monoclinic Np1 S6 Sc2 Tl2 in C2/m, monoclinic by r2SCAN+rVV10 => NN Sc–S separation 2.60 angstrom, NN Np–S separation 2.68 angstrom, NN Tl–S separation 3.16 angstrom